1. Ga2AlAsSe3 (Cm): r2SCAN+rVV10 and r2SCAN mean LO phonon frequency ωLO 29 meV
2. LaMg2TaN4 (Pmn21): r²SCAN mean LO phonon frequency ωLO 66 meV
3. ordered Hg0.5Cd0.5S (I-42d): r2SCAN+rVV10 and r2SCAN mean LO phonon frequency ωLO 26 meV
4. ordered Ba0.8Ca0.2Te (R-3m): r2SCAN+rVV10 and r2SCAN mean LO phonon frequency ωLO 19 meV
5. mercury aluminum sulfide HgAl2S4 (I-4): r²SCAN mean LO phonon frequency ωLO 29 meV
6. sodium copper arsenide Na2CuAs (Cmcm): r²SCAN mean LO phonon frequency ωLO 22 meV
7. Mg3ZnO4 (P-43m): r²SCAN mean LO phonon frequency ωLO 82 meV
8. Cu2InBSe4 (I-4): r²SCAN mean LO phonon frequency ωLO 26 meV
9. CaScS2F (P4/nmm): r²SCAN mean LO phonon frequency ωLO 43 meV
10. rhombohedral boron carbide: r²SCAN mean LO phonon frequency ωLO 123 meV
11. olivine-type Ca2SiSe4: r2SCAN+rVV10 and r2SCAN mean LO phonon frequency ωLO 32 meV
12. AlVO4 (aluminum vanadate) (P2/c): r²SCAN mean LO phonon frequency ωLO 90 meV
13. LaAsS3 (Pna21): r²SCAN mean LO phonon frequency ωLO 31 meV
14. magnesium zinc beryllium oxide MgZn2BeO4 (I-42m): r²SCAN mean LO phonon frequency ωLO 84 meV
15. ZnIn4P4S (R3m): r2SCAN+rVV10 and r2SCAN mean LO phonon frequency ωLO 38 meV
16. strontium erbium copper sulfide SrErCuS3 (Cmcm): r²SCAN mean LO phonon frequency ωLO 31 meV
17. half-Heusler yttrium platinum antimonide: r²SCAN mean LO phonon frequency ωLO 19 meV
18. ordered FeSe1.5S0.5 (Pm): r²SCAN mean LO phonon frequency ωLO 42 meV
19. yttrium bismuth selenide YBiSe3 (P21/m): r2SCAN+rVV10 and r2SCAN mean LO phonon frequency ωLO 21 meV
20. Ba3As2P (P-62m): r2SCAN+rVV10 and r2SCAN mean LO phonon frequency ωLO 21 meV
21. AgAlSiSe4 (I-4): r2SCAN+rVV10 and r2SCAN mean LO phonon frequency ωLO 35 meV
22. BiScTeO6 (P-31c): r²SCAN mean LO phonon frequency ωLO 57 meV
23. CdP2 (cadmium diphosphide) (Pna21): r²SCAN mean LO phonon frequency ωLO 24 meV
24. SrAl2S4 (strontium thioaluminate) (Fddd): r²SCAN mean LO phonon frequency ωLO 37 meV
25. strontium phosphide SrP (P-62m): r2SCAN+rVV10 and r2SCAN mean LO phonon frequency ωLO 31 meV